When CrWO₄ (Cmmm, #65) is calculated with r²SCAN+U, the mean linear thermal expansion (1300 K) is 5.6 ppm/K.
We ran DFT-r2SCAN on cuprite Cu₂O and found that its mean linear thermal expansion (100 K) is -3.3 ppm/K, its mean linear thermal expansion (200 K) is -2.0 ppm/K, its mean linear thermal expansion (300 K) is -0.7 ppm/K, its mean linear thermal expansion (400 K) is 0.1 ppm/K, its mean linear thermal expansion (500 K) is 0.6 ppm/K and its mean linear thermal expansion (700 K) is 1.0 ppm/K. When it is measured, the linear thermal expansion coefficient is 4.3 10⁻⁶/K (293 to 1023 K).
When Cu₂GeS₃ (Imm2, #44) is calculated with DFT-r2SCAN, the mean linear thermal expansion (1000 K) is 13.3 ppm/K.
We ran r²SCAN+rVV10 on luzonite-type In₃GaAs₄ (P4̄3m, #215) and found that its mean linear thermal expansion (1000 K) is 6.2 ppm/K and its mean linear thermal expansion (1300 K) is 6.2 ppm/K.
We ran r²SCAN+rVV10 on Ga4BiAs3 (Amm2) and found that its mean linear thermal expansion (100 K) is 3.2 ppm/K, its mean linear thermal expansion (200 K) is 5.9 ppm/K, its mean linear thermal expansion (300 K) is 6.6 ppm/K, its mean linear thermal expansion (400 K) is 6.9 ppm/K, its mean linear thermal expansion (500 K) is 7.1 ppm/K and its mean linear thermal expansion (700 K) is 7.2 ppm/K.
When BaY2O4 (Pnma) is calculated with DFT-r2SCAN, the mean linear thermal expansion (1000 K) is 10.9 ppm/K and the mean linear thermal expansion (1300 K) is 11.0 ppm/K.
We ran DFT-r2SCAN on eta-Mn₃N₂ (I4/mmm, #139) and found that its mean linear thermal expansion (100 K) is 3.5 ppm/K, its mean linear thermal expansion (200 K) is 8.0 ppm/K, its mean linear thermal expansion (300 K) is 10.0 ppm/K, its mean linear thermal expansion (400 K) is 10.9 ppm/K, its mean linear thermal expansion (500 K) is 11.4 ppm/K and its mean linear thermal expansion (700 K) is 11.7 ppm/K.
We ran r²SCAN+rVV10 on MgCd₇Te₈ (F4̄3m, #216) and found that its mean linear thermal expansion (1000 K) is 5.1 ppm/K and its mean linear thermal expansion (1300 K) is 5.1 ppm/K.
When Ti2Ge3Si (Pmma) is calculated with DFT-r2SCAN, the mean linear thermal expansion (100 K) is 5.7 ppm/K, the mean linear thermal expansion (200 K) is 9.6 ppm/K, the mean linear thermal expansion (300 K) is 10.8 ppm/K, the mean linear thermal expansion (400 K) is 11.3 ppm/K, the mean linear thermal expansion (500 K) is 11.5 ppm/K and the mean linear thermal expansion (700 K) is 11.7 ppm/K.
We ran DFT-r2SCAN on GeSi3 (P-4m2) and found that its mean linear thermal expansion (1000 K) is 4.9 ppm/K and its mean linear thermal expansion (1300 K) is 5.0 ppm/K.
We ran DFT-r2SCAN on TiCrP (P6̄2m, #189) and found that its mean linear thermal expansion (100 K) is 4.6 ppm/K, its mean linear thermal expansion (200 K) is 9.2 ppm/K, its mean linear thermal expansion (300 K) is 10.9 ppm/K, its mean linear thermal expansion (400 K) is 11.6 ppm/K, its mean linear thermal expansion (500 K) is 12.0 ppm/K and its mean linear thermal expansion (700 K) is 12.4 ppm/K.
When Al5C3N (P63/mmc) is calculated with DFT-r2SCAN, the mean linear thermal expansion (100 K) is 2.0 ppm/K, the mean linear thermal expansion (200 K) is 4.7 ppm/K, the mean linear thermal expansion (300 K) is 6.5 ppm/K, the mean linear thermal expansion (400 K) is 7.6 ppm/K, the mean linear thermal expansion (500 K) is 8.2 ppm/K and the mean linear thermal expansion (700 K) is 8.8 ppm/K.